DFT results

Electrons in CdC4N2H4Cl2 [C2/m] was studied in r²SCAN + spin-orbit coupling, where its Seebeck coefficient at 300 K (doping 1e+18 per cm³) equals -575 μV/K, its Seebeck coefficient at 300 K (doping 1e+19 per cm³) equals -378 μV/K, its Seebeck coefficient at 300 K (doping 1e+20 per cm³) equals -190 μV/K and its Seebeck coefficient at 300 K (doping 1e+21 per cm³) equals -53 μV/K.
Hole carriers in orthorhombic CsPO3 [Pnma] was studied in HSE06 + spin-orbit coupling (remark: The holes are so heavy that they may hop rather than move in bands, which the calculation assumes), where its Seebeck coefficient at 300 K (doping 1e+18 per cm³) equals 734 μV/K, its Seebeck coefficient at 300 K (doping 1e+19 per cm³) equals 536 μV/K, its Seebeck coefficient at 300 K (doping 1e+20 per cm³) equals 340 μV/K and its Seebeck coefficient at 300 K (doping 1e+21 per cm³) equals 159 μV/K.
Within HSE06 + spin-orbit coupling, hole carriers in triclinic Bi4V2O11 [P-1] is found to have a Seebeck coefficient at 300 K (doping 1e+18 per cm³) of 646 μV/K, a Seebeck coefficient at 300 K (doping 1e+19 per cm³) of 448 μV/K, a Seebeck coefficient at 300 K (doping 1e+20 per cm³) of 255 μV/K and a Seebeck coefficient at 300 K (doping 1e+21 per cm³) of 97 μV/K.
Within HSE06 + spin-orbit coupling, electrons in Cs2SnI6 [Fm-3m] is found to have a Seebeck coefficient at 300 K (doping 1e+18 per cm³) of -324 μV/K, a Seebeck coefficient at 300 K (doping 1e+19 per cm³) of -145 μV/K and a Seebeck coefficient at 300 K (doping 1e+20 per cm³) of -42 μV/K.
Within HSE06 + spin-orbit coupling, free carriers (electrons) in hexagonal SrIn2P2 [P6_3/mmc] is found to have a Seebeck coefficient at 300 K (doping 1e+18 per cm³) of -218 μV/K, a Seebeck coefficient at 300 K (doping 1e+19 per cm³) of -88 μV/K, a Seebeck coefficient at 300 K (doping 1e+20 per cm³) of -136 μV/K and a Seebeck coefficient at 300 K (doping 1e+21 per cm³) of -48 μV/K.
Within HSE06 + spin-orbit coupling, hole carriers in triclinic CsS3 [P-1] is found to have a Seebeck coefficient at 300 K (doping 1e+18 per cm³) of 630 μV/K, a Seebeck coefficient at 300 K (doping 1e+19 per cm³) of 432 μV/K and a Seebeck coefficient at 300 K (doping 1e+20 per cm³) of 234 μV/K.
Within HSE06 + spin-orbit coupling, electrons in Ba2SrCaTe4 [P2/m] is found to have a Seebeck coefficient at 300 K (doping 1e+18 per cm³) of -476 μV/K, a Seebeck coefficient at 300 K (doping 1e+19 per cm³) of -284 μV/K, a Seebeck coefficient at 300 K (doping 1e+20 per cm³) of -116 μV/K and a Seebeck coefficient at 300 K (doping 1e+21 per cm³) of -30 μV/K.
Within r²SCAN + spin-orbit coupling, electrons in RbNaO [P4/nmm] is found to have a Seebeck coefficient at 300 K (doping 1e+18 per cm³) of -357 μV/K, a Seebeck coefficient at 300 K (doping 1e+19 per cm³) of -171 μV/K and a Seebeck coefficient at 300 K (doping 1e+20 per cm³) of -49 μV/K.
Within r²SCAN + spin-orbit coupling, hole carriers in orthorhombic CuAlZrS4 [Imma] (remark: The undoped crystal's own electrons and holes change the coefficient by 10 μV/K or more up to 10¹⁸ per cm³ at 300 K, up to 10¹⁹ at 600 K and up to 10²⁰ at 900 K, and the second set's often at heavier doping and lower temperature too. Those values, of which some even have their sign reversed, hang on the gap, and on giving electrons and holes the same relaxation time. r2SCAN usually makes a gap too narrow. HSE06 gives these bands a gap of 0.86 eV) is found to have a Seebeck coefficient at 300 K (doping 1e+18 per cm³) of 465 μV/K, a Seebeck coefficient at 300 K (doping 1e+19 per cm³) of 355 μV/K, a Seebeck coefficient at 300 K (doping 1e+20 per cm³) of 187 μV/K and a Seebeck coefficient at 300 K (doping 1e+21 per cm³) of 55 μV/K.
Free carriers (electrons) in monoclinic Na2Ca(SO4)2 [C2/c] was studied in HSE06 + spin-orbit coupling, where its Seebeck coefficient at 300 K (doping 1e+18 per cm³) equals -412 μV/K, its Seebeck coefficient at 300 K (doping 1e+19 per cm³) equals -221 μV/K and its Seebeck coefficient at 300 K (doping 1e+20 per cm³) equals -72 μV/K.
Within HSE06 + spin-orbit coupling, hole carriers in trigonal BaSnTeO6 [P-31c] (remark: The holes are so heavy that they may hop rather than move in bands, which the calculation assumes) is found to have a Seebeck coefficient at 300 K (doping 1e+18 per cm³) of 790 μV/K, a Seebeck coefficient at 300 K (doping 1e+19 per cm³) of 592 μV/K, a Seebeck coefficient at 300 K (doping 1e+20 per cm³) of 394 μV/K and a Seebeck coefficient at 300 K (doping 1e+21 per cm³) of 197 μV/K.
Free carriers (electrons) in monoclinic KScH2As2O8 [C2/c] was studied in HSE06 + spin-orbit coupling, where its Seebeck coefficient at 300 K (doping 1e+18 per cm³) equals -413 μV/K, its Seebeck coefficient at 300 K (doping 1e+19 per cm³) equals -221 μV/K and its Seebeck coefficient at 300 K (doping 1e+20 per cm³) equals -73 μV/K.
Free carriers (electrons) in orthorhombic La2Ru3Ge5 [Ibam] was studied in HSE06 + spin-orbit coupling, where its Seebeck coefficient at 300 K (doping 1e+18 per cm³) equals 21 μV/K, its Seebeck coefficient at 300 K (doping 1e+19 per cm³) equals 20 μV/K, its Seebeck coefficient at 300 K (doping 1e+20 per cm³) equals 0 μV/K and its Seebeck coefficient at 300 K (doping 1e+21 per cm³) equals -21 μV/K.
Within r²SCAN + spin-orbit coupling, free carriers (electrons) in triclinic CaSn2O5 [P-1] is found to have a Seebeck coefficient at 300 K (doping 1e+18 per cm³) of -353 μV/K, a Seebeck coefficient at 300 K (doping 1e+19 per cm³) of -168 μV/K and a Seebeck coefficient at 300 K (doping 1e+20 per cm³) of -48 μV/K.
Within HSE06 + spin-orbit coupling, hole carriers in tetragonal Be2SnGeP4 [I-4] is found to have a Seebeck coefficient at 300 K (doping 1e+18 per cm³) of 442 μV/K, a Seebeck coefficient at 300 K (doping 1e+19 per cm³) of 259 μV/K, a Seebeck coefficient at 300 K (doping 1e+20 per cm³) of 115 μV/K and a Seebeck coefficient at 300 K (doping 1e+21 per cm³) of 41 μV/K.
Within HSE06 + spin-orbit coupling, electrons in Li2B2Se5 [C2/c] is found to have a Seebeck coefficient at 300 K (doping 1e+18 per cm³) of -478 μV/K, a Seebeck coefficient at 300 K (doping 1e+19 per cm³) of -282 μV/K and a Seebeck coefficient at 300 K (doping 1e+20 per cm³) of -108 μV/K.
Within r²SCAN + spin-orbit coupling, hole carriers in monoclinic Bi3AsS3 [P2_1/m] (remark: The undoped crystal's own electrons and holes change the coefficient by 10 μV/K or more up to 10¹⁹ per cm³ at 300 K, up to 10²⁰ at 600 K and up to 10²⁰ at 900 K, and the second set's often at heavier doping and lower temperature too. Those values hang on the gap, and on giving electrons and holes the same relaxation time. r2SCAN usually makes a gap too narrow. HSE06 gives these bands a gap of 0.05 eV) is found to have a Seebeck coefficient at 300 K (doping 1e+18 per cm³) of 88 μV/K, a Seebeck coefficient at 300 K (doping 1e+19 per cm³) of 199 μV/K, a Seebeck coefficient at 300 K (doping 1e+20 per cm³) of 91 μV/K and a Seebeck coefficient at 300 K (doping 1e+21 per cm³) of 35 μV/K.
Within r²SCAN + spin-orbit coupling, holes in SrHfGeO5 [C2/c] is found to have a Seebeck coefficient at 300 K (doping 1e+18 per cm³) of 690 μV/K, a Seebeck coefficient at 300 K (doping 1e+19 per cm³) of 492 μV/K, a Seebeck coefficient at 300 K (doping 1e+20 per cm³) of 295 μV/K and a Seebeck coefficient at 300 K (doping 1e+21 per cm³) of 97 μV/K.
Hole carriers in triclinic BaAu2SiSe3S [P1] was studied in HSE06 + spin-orbit coupling, where its Seebeck coefficient at 300 K (doping 1e+18 per cm³) equals 404 μV/K, its Seebeck coefficient at 300 K (doping 1e+19 per cm³) equals 211 μV/K and its Seebeck coefficient at 300 K (doping 1e+20 per cm³) equals 66 μV/K.
Electrons in BaAsS2 [P21/c] was studied in HSE06 + spin-orbit coupling, where its Seebeck coefficient at 300 K (doping 1e+18 per cm³) equals -528 μV/K, its Seebeck coefficient at 300 K (doping 1e+19 per cm³) equals -332 μV/K, its Seebeck coefficient at 300 K (doping 1e+20 per cm³) equals -152 μV/K and its Seebeck coefficient at 300 K (doping 1e+21 per cm³) equals -32 μV/K.
Free carriers (electrons) in orthorhombic RhAsS [Pca2_1] was studied in HSE06 + spin-orbit coupling, where its Seebeck coefficient at 300 K (doping 1e+18 per cm³) equals -534 μV/K, its Seebeck coefficient at 300 K (doping 1e+19 per cm³) equals -341 μV/K, its Seebeck coefficient at 300 K (doping 1e+20 per cm³) equals -177 μV/K and its Seebeck coefficient at 300 K (doping 1e+21 per cm³) equals -82 μV/K.
Within DFT-HSE06, free carriers (electrons) in cubic Cs2KSmCl6 [Fm-3m] is found to have a Seebeck coefficient at 300 K (doping 1e+18 per cm³) of -648 μV/K, a Seebeck coefficient at 300 K (doping 1e+19 per cm³) of -450 μV/K, a Seebeck coefficient at 300 K (doping 1e+20 per cm³) of -259 μV/K and a Seebeck coefficient at 300 K (doping 1e+21 per cm³) of -106 μV/K.
Hole carriers in monoclinic C12H6N4O2Zn [Pc] was studied in r²SCAN + spin-orbit coupling, where its Seebeck coefficient at 300 K (doping 1e+18 per cm³) equals 593 μV/K, its Seebeck coefficient at 300 K (doping 1e+19 per cm³) equals 394 μV/K, its Seebeck coefficient at 300 K (doping 1e+20 per cm³) equals 200 μV/K and its Seebeck coefficient at 300 K (doping 1e+21 per cm³) equals 43 μV/K.
Free carriers (electrons) in orthorhombic KSrNb2O6F [Immm] was studied in r²SCAN + spin-orbit coupling, where its Seebeck coefficient at 300 K (doping 1e+18 per cm³) equals -530 μV/K, its Seebeck coefficient at 300 K (doping 1e+19 per cm³) equals -333 μV/K, its Seebeck coefficient at 300 K (doping 1e+20 per cm³) equals -144 μV/K and its Seebeck coefficient at 300 K (doping 1e+21 per cm³) equals -21 μV/K.
Free carriers (electrons) in triclinic Ba2YGaS5 [P-1] was studied in r²SCAN + spin-orbit coupling, where its Seebeck coefficient at 300 K (doping 1e+18 per cm³) equals -440 μV/K, its Seebeck coefficient at 300 K (doping 1e+19 per cm³) equals -246 μV/K, its Seebeck coefficient at 300 K (doping 1e+20 per cm³) equals -88 μV/K and its Seebeck coefficient at 300 K (doping 1e+21 per cm³) equals -17 μV/K.
Within HSE06 + spin-orbit coupling, holes in SiSeS [P21/c] is found to have a Seebeck coefficient at 300 K (doping 1e+18 per cm³) of 744 μV/K, a Seebeck coefficient at 300 K (doping 1e+19 per cm³) of 546 μV/K, a Seebeck coefficient at 300 K (doping 1e+20 per cm³) of 348 μV/K and a Seebeck coefficient at 300 K (doping 1e+21 per cm³) of 155 μV/K.
Hole carriers in orthorhombic La2ScTaO7 [Imma] was studied in r²SCAN + spin-orbit coupling, where its Seebeck coefficient at 300 K (doping 1e+18 per cm³) equals 630 μV/K, its Seebeck coefficient at 300 K (doping 1e+19 per cm³) equals 432 μV/K, its Seebeck coefficient at 300 K (doping 1e+20 per cm³) equals 242 μV/K and its Seebeck coefficient at 300 K (doping 1e+21 per cm³) equals 88 μV/K.
Electrons in SrInAsO [P63mc] was studied in HSE06 + spin-orbit coupling, where its Seebeck coefficient at 300 K (doping 1e+18 per cm³) equals -259 μV/K, its Seebeck coefficient at 300 K (doping 1e+19 per cm³) equals -97 μV/K and its Seebeck coefficient at 300 K (doping 1e+20 per cm³) equals -29 μV/K.
Hole carriers in orthorhombic BaSn2O3 [Imma] was studied in HSE06 + spin-orbit coupling, where its Seebeck coefficient at 300 K (doping 1e+18 per cm³) equals 472 μV/K, its Seebeck coefficient at 300 K (doping 1e+19 per cm³) equals 279 μV/K, its Seebeck coefficient at 300 K (doping 1e+20 per cm³) equals 120 μV/K and its Seebeck coefficient at 300 K (doping 1e+21 per cm³) equals 24 μV/K.
Free carriers (electrons) in hexagonal BaTiS3 [P6_3/mmc] was studied in r²SCAN + spin-orbit coupling (remark: The undoped crystal's own electrons and holes change the coefficient by 10 μV/K or more up to 10²⁰ per cm³ at 300 K, up to 10²⁰ at 600 K and up to 10²⁰ at 900 K, and the second set's often at heavier doping and lower temperature too. Those values hang on the overlap, and on giving electrons and holes the same relaxation time. r2SCAN can close a real gap. HSE06 gives these bands a gap of 0.17 eV), where its Seebeck coefficient at 300 K (doping 1e+18 per cm³) equals -4 μV/K, its Seebeck coefficient at 300 K (doping 1e+19 per cm³) equals -16 μV/K, its Seebeck coefficient at 300 K (doping 1e+20 per cm³) equals -77 μV/K and its Seebeck coefficient at 300 K (doping 1e+21 per cm³) equals -35 μV/K.
Within r²SCAN + spin-orbit coupling, holes in LiSO3F [C2/m] (remark: The holes are so heavy that they may hop rather than move in bands, which the calculation assumes) is found to have a Seebeck coefficient at 300 K (doping 1e+18 per cm³) of 735 μV/K, a Seebeck coefficient at 300 K (doping 1e+19 per cm³) of 537 μV/K, a Seebeck coefficient at 300 K (doping 1e+20 per cm³) of 340 μV/K and a Seebeck coefficient at 300 K (doping 1e+21 per cm³) of 151 μV/K.
Within HSE06 + spin-orbit coupling, electrons in Pt5PbSi [P4/mmm] is found to have a Seebeck coefficient at 300 K (doping 1e+18 per cm³) of 0 μV/K, a Seebeck coefficient at 300 K (doping 1e+19 per cm³) of 0 μV/K, a Seebeck coefficient at 300 K (doping 1e+20 per cm³) of 0 μV/K and a Seebeck coefficient at 300 K (doping 1e+21 per cm³) of -3 μV/K.